{"formula": "intermetallic SrCu2Sn2Bi4", "sg": "P21/m", "xc": "r2SCAN", "heat of formation [eV/atom]": -0.1}
{"formula": "yttrium magnesium indium telluride (Y3MgIn3Te8)", "sg": "R-3m", "xc": "r2SCAN+rVV10", "heat of formation [eV/atom]": -1.0}
{"formula": "LiCuP2N4", "sg": "I-4", "xc": "r2SCAN", "heat of formation [eV/atom]": -0.6}
{"formula": "intermetallic GdCu2Sn2", "sg": "P4/nmm", "xc": "r2SCAN", "heat of formation [eV/atom]": -0.4}
{"formula": "RbAuSeS2", "sg": "C2/c", "xc": "r2SCAN+rVV10", "heat of formation [eV/atom]": -0.5}
{"formula": "vanadium tungsten niobium silicide (VW2NbSi8)", "sg": "P4/mmm", "xc": "HSE06", "heat of formation [eV/atom]": -0.4}
{"formula": "Mn4SbAs3", "sg": "P-6m2", "xc": "r2SCAN", "heat of formation [eV/atom]": -0.4}
{"formula": "Ba2Ca2Au4BiSb3", "sg": "Cm", "xc": "PBEsol", "heat of formation [eV/atom]": -0.9}
{"formula": "CsRbGeO3", "sg": "C2/m", "xc": "r2SCAN", "heat of formation [eV/atom]": -1.9}
{"formula": "intermetallic Pd2PtCu2", "sg": "Cmmm", "xc": "r2SCAN", "heat of formation [eV/atom]": 0.0}
{"formula": "intermetallic Ca3ZnIn12", "sg": "P4/mmm", "xc": "r2SCAN", "heat of formation [eV/atom]": -0.3}
{"formula": "intermetallic ScRu3Au", "sg": "P-3m1", "xc": "r2SCAN", "heat of formation [eV/atom]": -0.1}